[DFT-r2SCAN] monoclinic SrGaSn₃ (C2/m): mean Bader basin volume (Sr) = 20.8 Å³, mean Bader basin volume (Ga) = 24.1 Å³, mean Bader basin volume (Sn) = 31.5 Å³
[r²SCAN+rVV10] triclinic C₆H₄O₂NBr (P-1): distance to the next valence band = 0.18 eV
[DFT-r2SCAN] monoclinic Ca₂BiInO₆ (P2₁/c): rms displacement along one axis at 298 K (Ca) = 0.089 Å, rms displacement along one axis at 298 K (Bi) = 0.058 Å, rms displacement along one axis at 298 K (In) = 0.064 Å, rms displacement along one axis at 298 K (O) = 0.094 Å
[DFT-r2SCAN] PdAuSn4 (P21/c): width of hyperbolic range = 0.00 eV, mean interband ε2 from 800 to 2500 nm = 54
[DFT-r2SCAN] Co3Ni (Imm2): magnetisation = 1.69 T, spin polarisation at Fermi level = -69 %
[a dielectric-dependent hybrid with spin–orbit coupling] β-AlGaO₃/β-AlIn₀.₅Ga₀.₅O₃ grown on β-Ga₂O₃(010): electron barrier from the first layer into the second = -1.038 eV, computed first layer's gap = 6.116 eV, computed second layer's gap = 5.138 eV
[r²SCAN with spin–orbit coupling] orthorhombic Cr₂SeSCl₂ (Pmm2): orbital moments (spins along a, Se) = 0.004 μB
[r²SCAN+rVV10] cubic Cu₃NbS₄ (110)/cubic NaCl (110) stack, coincidence cell 2: shortest distance across = 2.20 Å
[DFT-r2SCAN] Nd2WO6 (C2/c) (remark: 4f levels left out): energy above hull = 0.0 meV/atom, density = 7.48 g/cm³, formation energy with spin-orbit coupling = -3.207 eV/atom [experiment: density 7.55 g/cm³ (monoclinic, scheelite-related, single crystal, X-ray density, X-ray diffraction), formation enthalpy -2831 kJ/mol]
[DFT-r2SCAN] tetragonal NaGdOSe (I-4m2): net magnetic moment = 0.00 μB per atom
[DFT-r2SCAN] monoclinic Cr₂PdAu₆ (C2/m): elastic constant (C11) = 178 GPa, elastic constant (C12) = 129 GPa, elastic constant (C13) = 120 GPa, elastic constant (C22) = 182 GPa, elastic constant (C23) = 131 GPa, elastic constant (C33) = 185 GPa
[r²SCAN+rVV10 with HSE06 band edges] rhombohedral TlDySe₂ (R-3m), Zr_Dy (remark: 4f levels left out): transition level above valence band (+1/0) = 0.99 eV, transition level below conduction band (+1/0) = 0.71 eV